Within r²SCAN+U, cesium scandium plutonium bromide (CsScPuBr6) in #149 is found to have a cell volume V (9 atoms) of 378.2 Å³ and a volume per atom of 42.02 Å³.

Hf2Nb2B3 in C2/m was studied in r2SCAN meta-GGA, where its cell volume V (Z = 2) equals 205.8 Å³ and its volume per atom equals 14.70 Å³.

titanium niobium nitride (Ti3NbN4) in #221 was studied in r2SCAN meta-GGA, where its cell volume V equals 78.64 Å³ and its number of formula units Z equals 1.

scandium magnesium ruthenium antimonide (ScMgRuSb) in #216 was studied in r2SCAN meta-GGA, where its cell volume V (Z = 4) equals 295.5 Å³ and its volume per atom equals 18.47 Å³.

Ca3Al4Sn2 intermetallic in #189 was studied in r2SCAN meta-GGA, where its cell volume V equals 213.9 Å³, its number of formula units Z equals 1 and its volume per atom equals 23.77 Å³.

indium palladium bismuth antimonide (InPd4BiSb2) in #9 was studied in DFT (PBEsol), where its cell volume V (Z = 4) equals 653.0 Å³.

ScSeS in #2 was studied in DFT (PBEsol), where its cell volume V (6 atoms) equals 122.5 Å³ and its volume per atom equals 20.41 Å³.

Hg2TeS in R-3m was studied in WC, where its cell volume V (hexagonal axes) equals 286.1 Å³ and its number of formula units Z equals 3.

rhombohedral BTO was studied in DFT-LDA, where its cell volume V (hexagonal axes, Z = 3) equals 185.9 Å³.

Ti6BSb2 in #189 was studied in MACE-MPA-0 (machine-learned potential), where its cell volume V equals 150.0 Å³ and its number of formula units Z equals 1.

Within PET-MAD-S 1.6 (machine-learned potential), CdGeNBi in #156 is found to have a cell volume V (4 atoms) of 93.17 Å³.

AlGeTe3 in #148 was studied in r²SCAN+D4, where its cell volume V (hexagonal axes, 30 atoms) equals 893.4 Å³.